{"compound": "KCrS2O8", "space_group": "P-3", "method": "r²SCAN", "magnetic moment [μB per formula unit]": 3.0}
{"compound": "NaNpI4", "space_group": "C2/m", "method": "r2SCAN+rVV10", "magnetic moment [μB per formula unit]": 4.00}
{"compound": "Y3Rh2Ge", "space_group": "P21/m", "method": "r²SCAN", "total magnetic moment [μB/formula unit]": 0.00}
{"compound": "SrAgAs", "space_group": "P63/mmc", "method": "GGA-PBE", "total magnetic moment per formula unit [μB]": 0.00}
{"compound": "Hf2CuCo3", "space_group": "P63/mmc", "method": "GGA-PBEsol", "remark": "another spin order may be lower", "magnetic moment [μB/formula unit]": 0.60}
{"compound": "Mn3Ni2O7", "space_group": "Cmcm", "method": "r²SCAN", "remark": "another spin order may be lower", "total spin moment per formula unit [μB]": 15.76}
{"compound": "HfZrN", "space_group": "Cmmm", "method": "r²SCAN", "net moment per formula unit [μB]": 0.00}
{"compound": "MnAu", "space_group": "P4/mmm", "method": "r²SCAN", "magnetic moment per formula unit [μB]": 0.00}
{"compound": "rhombohedral perovskite lanthanum chromium oxide", "method": "HSE", "net moment per formula unit [μB]": 0.00}
{"compound": "NaMoO3", "space_group": "P-1", "method": "r²SCAN", "remark": "the magnetic order is undecided", "magnetic moment [μB/formula unit]": 1.0}
{"compound": "EuCuCd4", "space_group": "P-62m", "method": "PBE+U", "remark": "another spin order may be lower", "net moment [μB/formula unit]": 7.41}
{"compound": "NiAs2O4", "space_group": "P42/mbc", "method": "LDA", "remark": "other calculations of this phase find no net moment", "net magnetic moment [μB/formula unit]": 2.00}
{"compound": "Nb2CuSi2", "space_group": "Immm", "method": "r2SCAN+rVV10", "net moment per formula unit [μB]": 0.00}
{"compound": "InGaAs2", "space_group": "Pca21", "method": "r2SCAN+rVV10", "total spin moment [μB per formula unit]": 0.00}
{"compound": "Rb2CrNpSe4", "space_group": "P2/m", "method": "r2SCAN+rVV10", "total magnetic moment per formula unit [μB]": 7.00}
{"compound": "LiTaO2", "space_group": "P63/mmc", "method": "r²SCAN", "total magnetic moment per formula unit [μB]": 0.00}